Task: estimate the r²SCAN result for LaPdGeC [P4/nmm].
Answer: unit cell volume 147.4 Å³ and number of atoms in the cell 8

Q: What does r²SCAN give for hexagonal scandium ruthenium germanide (ScRuGe) [P-62m, No. 189]?
A: The unit cell volume (9 atoms) is 144.9 Å³.